DFT results

At the r²SCAN level, tetragonal Ni₃P shows a unit cell volume of 339.8 Å³, a number of atoms in the cell of 32 and a volume per atom of 10.62 Å³.

At the r²SCAN+SOC level, Zr3Ti3Sn2P (P-62m) shows a unit cell volume (Z = 1) of 174.0 Å³.

At the HSE06+D3(BJ) level, ScInTe₃ (No. 36) shows a unit cell volume of 616.6 Å³ and a number of atoms in the cell of 20.

At the SevenNet-l3i5 (machine-learned potential) level, ZrNbN₂ (No. 187) shows a unit cell volume of 46.06 Å³ and a number of formula units Z of 1.

According to GGA-PBE, Y₃MnRh₅ (No. 148) has a unit cell volume (hexagonal axes, Z = 6) of 974.7 Å³.

At the HSE level, La₂AlGaO₆ (No. 148) shows a unit cell volume (hexagonal axes) of 338.5 Å³ and a number of formula units Z of 3.

At the GGA-PBEsol level, K₂Rb₂CdP₂ (No. 160) shows a unit cell volume (hexagonal axes) of 781.6 Å³, a number of atoms in the cell of 21 and a volume per atom of 37.22 Å³.

At the r²SCAN level, Ag₂InAuSn₂ (No. 115) shows a unit cell volume of 140.5 Å³ and a number of atoms in the cell of 6.

At the GGA-PBEsol level, HfZrCo₂Zn₂ (No. 38) shows a unit cell volume of 176.3 Å³ and a number of formula units Z of 2.

At the r²SCAN level, TiSnO4 (I41md) shows a unit cell volume of 270.5 Å³, a number of atoms in the cell of 24 and a volume per atom of 11.27 Å³.

According to r²SCAN, CrB-type SrGe (No. 63) has a unit cell volume of 230.4 Å³, a number of formula units Z of 4 and a volume per atom of 28.80 Å³.

At the r²SCAN+D4 level, GeF₂ (No. 19) shows a unit cell volume (12 atoms) of 187.7 Å³.

At the r²SCAN level, Pb₃HfO₈ (No. 13) shows a unit cell volume (Z = 2) of 319.9 Å³.

According to r²SCAN+rVV10, PtGeSe (Pca21) has a unit cell volume of 220.4 Å³ and a number of formula units Z of 4.

According to MACE-MPA-0+D3(BJ) (machine-learned potential), In₂Ga₃AlSb₅As (No. 8) has a unit cell volume of 709.7 Å³, a number of formula units Z of 2 and a volume per atom of 29.57 Å³.

According to SevenNet-l3i5 (machine-learned potential), BaAl₂HfO₆ (No. 121) has a unit cell volume (20 atoms) of 219.2 Å³ and a volume per atom of 10.96 Å³.

According to r²SCAN, TiSe2 (P21/c) has a unit cell volume of 252.3 Å³ and a number of formula units Z of 4.

According to r²SCAN, Pr3Re2N6 (I4/mmm) has a unit cell volume of 305.4 Å³ and a number of formula units Z of 2.

At the r²SCAN+U level, KFeF₃ (No. 65) shows a unit cell volume of 139.6 Å³ and a number of atoms in the cell of 10.

According to r²SCAN+rVV10, MgSc₂N (No. 194) has a unit cell volume of 141.8 Å³ and a number of atoms in the cell of 8.

According to r²SCAN, La₂MnPd₃P₄ (No. 115) has a unit cell volume of 181.5 Å³ and a number of formula units Z of 1.

At the LAK level, Ti₂CdN₂ (No. 99) shows a unit cell volume of 86.35 Å³ and a number of atoms in the cell of 5.

According to r²SCAN, Ti₂PtPd (No. 65) has a unit cell volume (Z = 2) of 122.2 Å³.

At the r²SCAN level, Rb3K2TeO6 (C2/m) shows a unit cell volume (Z = 2) of 447.8 Å³ and a volume per atom of 18.66 Å³.

At the TPSSh level, NbOsSb (F-43m) shows a unit cell volume of 235.8 Å³, a number of formula units Z of 4 and a volume per atom of 19.65 Å³.

According to PET-OMat-S (machine-learned potential), TiS (R-3m) has a unit cell volume (hexagonal axes, Z = 9) of 274.9 Å³.

According to r²SCAN, LaPt₂Ga₂ (No. 129) has a unit cell volume (10 atoms) of 195.2 Å³.

According to r²SCAN, V2Mn4BeB2 (I4/mcm) has a unit cell volume (Z = 4) of 369.4 Å³ and a volume per atom of 10.26 Å³.

At the r²SCAN level, double perovskite Sr₂LuBiO₆ shows a unit cell volume (Z = 2) of 290.2 Å³.

At the r²SCAN level, Co₂Be (No. 140) shows a unit cell volume (Z = 4) of 113.4 Å³ and a volume per atom of 9.450 Å³.

According to GGA-PBE, rock-salt CaS (Fm-3m) has a unit cell volume of 185.9 Å³ and a number of formula units Z of 4.

According to GGA-PBE, TlSbBr4 (P2/c) has a unit cell volume of 478.0 Å³ and a number of atoms in the cell of 12.